Simulation summary

Within r2SCAN+rVV10, Zn2TeSe (R3m) is found to have an electric field gradient V_zz at Te of 6.36 ×10²¹ V/m², an asymmetry parameter of the electric field gradient at Te of 0.00, an electric field gradient V_zz at Se of -3.62 ×10²¹ V/m² and an asymmetry parameter of the electric field gradient at Se of 0.00.
Within r2SCAN, Au8Ga2Sn (C2/m) is found to have a Drude plasma energy ħΩ_p of 5.90 eV, a root mean square (RMS) electron velocity on the Fermi surface of 9.18 ×10⁵ m/s, a bulk resistivity × electron mean free path of 13.5 ×10⁻¹⁶ Ω m², a ħω_p,min of 5.59 eV, an ω_p,max of 6.06 eV and a ρλ product along the best axis of 12.6 ×10⁻¹⁶ Ω m².
Within r2SCAN+rVV10, amorphous Ge₃₉Si₁₀S₅₁ (remark: a learned potential made the glass) is found to have a ρ of 3.288 g/cm^3, an elastic modulus (E) of 31.714 GPa, a mean coordination of 2.917, an average distance between bonded atoms of 2.325 Å and a formation energy per atom of -0.271 eV/atom.
ScPSe₄ (No. 12) was studied in r2SCAN+rVV10, where its rms atomic displacement of scandium per Cartesian direction at 298 K equals 0.119 Å, its rms atomic displacement of phosphorus per Cartesian direction at 298 K equals 0.113 Å and its rms atomic displacement of selenium per Cartesian direction at 298 K equals 0.129 Å.
Within a learned potential, amorphous La50Si50 oxide is found to have a ρ of 4.556 g/cm^3, an atomic density of 67.670 atoms/nm³ and an average cation coordination of 5.693.
Ca₂MgNi₁₆ (No. 160) was studied in r2SCAN, where its stiffness coefficient c11 equals 250 GPa, its stiffness coefficient c12 equals 92.3 GPa, its stiffness coefficient c13 equals 87.4 GPa, its stiffness coefficient c33 equals 278 GPa, its stiffness coefficient c44 equals 67.7 GPa and its stiffness coefficient c14 equals -3.5 GPa.
ZrCoPdIn (No. 216) was studied in PBEsol, where its shear modulus μ equals 50 GPa and its elastic modulus (E) equals 134 GPa.
amorphous Al49Si40Sr11 oxynitride with 6% N was studied in r2SCAN (remark: a learned potential made the glass), where its formation energy per atom equals -2.946 eV/atom.